Computed values

| Formula | Space group | Method | Intrinsic thermopower along the most conductive direction at 600 K [μV/K] | Intrinsic thermopower along the most conductive direction at 900 K [μV/K] | 600 K undoped thermopower along the axis of second-highest σ [μV/K] | 900 K undoped thermopower along the axis of second-highest σ [μV/K] | Undoped Seebeck coefficient along the third-best conducting direction at 600 K [μV/K] | Undoped Seebeck coefficient along the third-best conducting direction at 900 K [μV/K] |
|---|---|---|---|---|---|---|---|---|
| LaCuTeS | P21/c | HSE06 + spin-orbit coupling | -351 | -248 | 42 | 1 | 404 | 289 |